Simulation summary

AgIn2Zn2 (C2/c); DFT (r2SCAN); Zn–Zn nearest-neighbor distance 2.56 Å; first-neighbor distance r(Ag–Zn) 2.73 Å; first-neighbor distance r(Zn–In) 2.80 Å
K2Mg2SeS2 (C2/m); hybrid DFT (HSE06); theoretical minimum direct band gap 2.78 eV; theoretical band gap with SOC 2.72 eV
Cu2LaNi2Ti (P-3m1); PET-OMat-S (machine-learned potential); elastic stiffness c44 9.79 GPa; Voigt-Reuss-Hill Poisson ratio ν_VRH 0.434; polycrystalline longitudinal sound velocity 3.925 km s⁻¹; vt (polycrystal) 1.336 km s⁻¹; θD from the mean sound velocity 177.3 K
Cu5Rh4 (I4/mmm); DFT (r2SCAN); spin polarization ratio at the Fermi level 13 %